## Al6Ge (space group Cmcm)
r2SCAN results
total spin moment per formula unit: 0.00 μB

## Ti3GeO (space group Pm-3m)
PBEsol results
remark: doubtful; another spin order may be lower
magnetic moment per formula unit: 0.89 μB

## Sr3Ca (space group Pm-3m)
r2SCAN results
magnetic moment per formula unit: 0.8 μB

## alpha-quartz SiO2
r2SCAN results
total spin moment per formula unit: 0.00 μB

## Sr3Cu4Zn4 (space group Immm)
r2SCAN+rVV10 results
net moment: 0.00 μB/formula unit

## L10 NiFe (space group P4/mmm)
LDA results
magnetic moment: 3.04 μB per formula unit

## Pb8FeSi6O21 (space group C2/c)
r2SCAN+U+rVV10 results
remark: the magnetic order is undecided
magnetic moment: 4.00 μB/formula unit

## Sc3SiB5 (space group Amm2)
r2SCAN+rVV10 results
magnetic moment: 0.00 μB per formula unit

## (C2H3N)2(Br2) (space group C2/m)
r2SCAN+D4 results
total magnetic moment: 0.00 μB per formula unit

## BaCaMn2O6 (space group P4/mmm)
LDA results
remark: not the ground state
magnetic moment: 5.86 μB per formula unit

## Ti4Cd2O (space group C2/m)
r2SCAN results
total spin moment: 0.00 μB/formula unit

## BaBe2As2 (space group P-3m1)
r2SCAN results
magnetic moment: 0.00 μB per formula unit